Crystal	Space group	Theory	Remark	Magnetic moment per atom [μB/atom]
RbAuBr3Cl	No. 7	r2SCAN+rVV10	-	0.00
NaUVO6	Cmcm	r2SCAN+rVV10	-	0.00
Ba3HfRe2O9	No. 164	DFT-r2SCAN	-	0.00
Cd3Ni4O8	No. 166	DFT-r2SCAN	-	0.00
Co2PdF6	No. 162	r2SCAN+U	-	0.44
double perovskite Cs2NaBiBr6	-	r2SCAN+rVV10	-	0.00
KMnWF6	No. 47	r2SCAN+U	-	0.00
Mn7Cl12	R-3m	r2SCAN+U+rVV10	the magnetic order is undecided	1.32
Y2Co2I	P63/mmc	r2SCAN+rVV10	-	0.00
Yb7LuPd8	Pm-3m	DFT-r2SCAN	the magnetic order is undecided	0.01
PO2	No. 31	r2SCAN+rVV10	-	0.00
ScRh6SiP3	P-6	DFT-r2SCAN	-	0.00
Ta2ReIr5B	No. 129	DFT-r2SCAN	-	0.00
Cs2AuInCl6	No. 225	r2SCAN+rVV10	-	0.00
NaTlBa2Te4	No. 121	DFT-r2SCAN	-	0.00
K2SrCdBi2	No. 26	r2SCAN+rVV10	-	0.00
NaPt2Zn3	P6/mmm	DFT-r2SCAN	-	0.00
Ca7Ni4Sn13	No. 83	DFT-r2SCAN	-	0.00
Ca2Pm3S4	No. 164	r2SCAN+rVV10	4f moments left out	0.00
La2IrAg	No. 225	DFT-PBE	-	0.00
Hf14Sn	No. 148	DFT-r2SCAN	-	0.00
Tl3AsTe3	P213	r2SCAN+rVV10	-	0.00
ZrIr2B2	P31	DFT-r2SCAN	-	0.00
YNiCuSi2	No. 119	DFT-r2SCAN	-	0.00
MnU2O2Te2	P-4m2	DFT-r2SCAN	-	0.00
Au2Sb4Te3	P-3m1	DFT-r2SCAN	-	0.00
RbCuSe	No. 194	DFT-HSE06	-	0.00
CaAgCd	Pnma	DFT-PBEsol	-	0.00
KLaPdO3	No. 12	DFT-r2SCAN	-	0.00
NaSrPtH3	No. 194	DFT-HSE06	-	0.00
Sr4Mn7As6Se2	No. 8	r2SCAN+rVV10	the magnetic order is undecided	0.00
TlAgF6	No. 84	DFT-r2SCAN	-	0.00